First-principles data

Ba3Pt8Cu [R3m, no. 160] / r2SCAN / total DOS at the Fermi energy calculated with SOC 0.60 per eV per atom